formula  symmetry  method  result
CuCF₆  P2₁, monoclinic  r²SCAN+rVV10  unit cell volume 194.9 Å³; number of atoms in the cell 16
NiMn₂Zn  P4/mmm, tetragonal  AM05  unit cell volume (4 atoms) 49.08 Å³; volume per atom 12.27 Å³